DFT results

When monoclinic MgPb₆S₇ in C2/m, no. 12 is calculated with MACE-MPA-0 (machine-learned potential), the unit cell volume is 732.4 Å³, the number of atoms in the cell is 28 and the volume per atom is 26.16 Å³.
When rhombohedral MgTeS₃O₁₂ in R3, no. 146 is calculated with DFT (r2SCAN), the unit cell volume (hexagonal axes) is 778.8 Å³ and the number of formula units Z is 3.
We ran DFT-PBE on orthorhombic RuPdSi₂ in Pmn2₁, no. 31 and found that its unit-cell volume (8 atoms) is 113.4 Å³.
We ran DFT (r2SCAN) on Ni3BeH in P4/mmm and found that its conventional cell volume (Z = 1) is 40.25 Å³ and its volume per atom is 8.050 Å³.
We ran WC on tetragonal Co₂Cu in I4/mmm, no. 139 and found that its volume of the conventional unit cell is 65.19 Å³, its number of atoms in the cell is 6 and its volume per atom is 10.86 Å³.
We ran DFT (r2SCAN) on trigonal GdSbSiO₆ in P312, no. 149 and found that its volume of the unit cell is 106.6 Å³ and its number of formula units Z is 1.
When cubic HfRh₃B in Pm-3m, no. 221 is calculated with r²SCAN+rVV10, the unit cell volume is 68.42 Å³, the number of formula units Z is 1 and the volume per atom is 13.68 Å³.
We ran DFT (r2SCAN) on orthorhombic NaSr₂Pd₂ in Immm, no. 71 and found that its unit-cell volume is 269.4 Å³, its number of formula units Z is 2 and its volume per atom is 26.94 Å³.